Q: What does r2SCAN give for Ti4SnB4S in P-6m2?
A: The total magnetic moment is 0.00 μB/formula unit.

Q: What does PBEsol give for CoPtNi in I4mm?
A: The total magnetic moment is 2.75 μB per formula unit.

Task: estimate the r2SCAN result for Co3PdCu4 in P4/mmm (remark: the magnetic order is undecided).
Answer: magnetic moment 5.59 μB per formula unit

Q: What does r2SCAN+D4 give for Ti2PTe2 in P-3m1?
A: The magnetic moment is 0.00 μB/formula unit.

Q: What does r2SCAN+D4 give for AgBiSeCl2 in Cmcm?
A: The net magnetic moment is 0.00 μB per formula unit.

Task: estimate the r2SCAN result for SrPt2Si in P63/mmc.
Answer: magnetic moment 0.00 μB/formula unit

Task: estimate the r2SCAN+U+rVV10 result for NiSb3O6 in P-3.
Answer: magnetic moment per formula unit 0.00 μB

Q: What does PBEsol give for W3P in I-42m?
A: The net moment is 0.00 μB/formula unit.

Task: estimate the B3LYP result for KEuSiS4 in P21.
Answer: net magnetic moment per f.u. 6.00 μB

Task: estimate the r2SCAN+rVV10 result for Th4SbTe3 in P4/mmm.
Answer: magnetic moment per formula unit 0.00 μB

Task: estimate the r2SCAN result for La2OsSiAs in P4/nmm.
Answer: magnetic moment 0.00 μB per formula unit

Q: What does r2SCAN+rVV10 give for Ni(NH3)2I2 in C2?
A: The magnetic moment is 0.00 μB/formula unit.

Q: What does r2SCAN+rVV10 give for tetragonal Fe2B in I4/mcm?
A: The magnetic moment is 4.49 μB per formula unit.

Q: What does PBEsol give for Co4Ga in I4/m?
A: The magnetic moment is 5.18 μB/formula unit.

Q: What does PBE give for CrFe11Si4 in R-3m (remark: other calculations of this phase find no net moment)?
A: The net magnetic moment is 12.83 μB/formula unit.

Task: estimate the r2SCAN+rVV10 result for CuNi(CN)4 in Cmcm.
Answer: magnetic moment 0.00 μB per formula unit

Q: What does r2SCAN give for Ti3VIn2 in Cmmm?
A: The magnetic moment per formula unit is 0.00 μB.

Q: What does r2SCAN+rVV10 give for CaIn2S4 in Imma?
A: The net moment per formula unit is 0.00 μB.

Q: What does r2SCAN give for YPt2Zn3 in P6/mmm?
A: The total spin moment per formula unit is 0.00 μB.

Task: estimate the r2SCAN+D4 result for LaTeBr in Pmmn.
Answer: total spin moment per formula unit 0.00 μB

Q: What does r2SCAN give for Zr5Ga6 in Cmmm?
A: The magnetic moment per formula unit is 0.00 μB.

Task: estimate the r2SCAN+rVV10 result for Nb4Fe4CoSb4 in P-43m.
Answer: magnetic moment 2.70 μB per formula unit

Q: What does r2SCAN give for YCu2Al5 in Immm?
A: The magnetic moment per formula unit is 0.00 μB.

Q: What does r2SCAN+rVV10 give for RbK2Bi3S6 in P-3m1?
A: The total magnetic moment is 0.00 μB per formula unit.

Task: estimate the r2SCAN result for CrPb2 in P6222 (remark: another spin order may be lower).
Answer: magnetic moment 4.39 μB/formula unit

Q: What does PBEsol give for Co2Pd3CuZn6 in P-3m1?
A: The total magnetic moment per formula unit is 0.00 μB.

Task: estimate the HSE06 result for Ca2MnI6 in P-31m (remark: another spin order may be lower).
Answer: total magnetic moment 5.00 μB per formula unit

Task: estimate the r2SCAN+rVV10 result for CdIn2Te2 in Cmc21.
Answer: magnetic moment 0.00 μB/formula unit

Task: estimate the HISS result for FeCo4Pt6Cu in Pmm2 (remark: doubtful: the cell isn't fully relaxed; another spin order may be lower).
Answer: net magnetisation 14.78 μB per formula unit

Q: What does r2SCAN give for ZrCoRuAl in P42/mmc?
A: The total magnetic moment is 0.00 μB per formula unit.

Q: What does LAK give for daubréelite (FeCr2S4) (remark: in its own antiferromagnetic order)?
A: The total magnetic moment is 0.00 μB/formula unit.

Q: What does r2SCAN give for NbFe2Au7 in C2/m?
A: The total spin moment is 0.00 μB per formula unit.